DFT results

Compound; Symmetry; Case; Theory; Result
Mg₂(BO₃)F; Pnma, No. 62; CB electrons; r2SCAN + spin-orbit coupling; "absolute Seebeck coefficient S(T = 600 K) at doping level N = 1e+18 cm⁻³ -488 μV/K; absolute Seebeck coefficient S(T = 600 K) at doping level N = 1e+19 cm⁻³ -293 μV/K; absolute Seebeck coefficient S(T = 600 K) at doping level N = 1e+20 cm⁻³ -120 μV/K"
silinaite (NaLiSi₂O₅·2H₂O); -; CB electrons; HSE06 + spin-orbit coupling; "absolute Seebeck coefficient S(T = 600 K) at doping level N = 1e+18 cm⁻³ -498 μV/K; absolute Seebeck coefficient S(T = 600 K) at doping level N = 1e+19 cm⁻³ -302 μV/K; absolute Seebeck coefficient S(T = 600 K) at doping level N = 1e+20 cm⁻³ -127 μV/K"
Bi₆O₈S; R3̄, No. 148; CB electrons; r2SCAN + spin-orbit coupling; "absolute Seebeck coefficient S(T = 600 K) at doping level N = 1e+18 cm⁻³ -607 μV/K; absolute Seebeck coefficient S(T = 600 K) at doping level N = 1e+19 cm⁻³ -409 μV/K; absolute Seebeck coefficient S(T = 600 K) at doping level N = 1e+20 cm⁻³ -218 μV/K; absolute Seebeck coefficient S(T = 600 K) at doping level N = 1e+21 cm⁻³ -65 μV/K"
ZrF₄ (zirconium(IV) fluoride); P2₁/c, No. 14; CB electrons; r2SCAN + spin-orbit coupling; "absolute Seebeck coefficient S(T = 600 K) at doping level N = 1e+18 cm⁻³ -726 μV/K; absolute Seebeck coefficient S(T = 600 K) at doping level N = 1e+19 cm⁻³ -528 μV/K; absolute Seebeck coefficient S(T = 600 K) at doping level N = 1e+20 cm⁻³ -332 μV/K; absolute Seebeck coefficient S(T = 600 K) at doping level N = 1e+21 cm⁻³ -149 μV/K"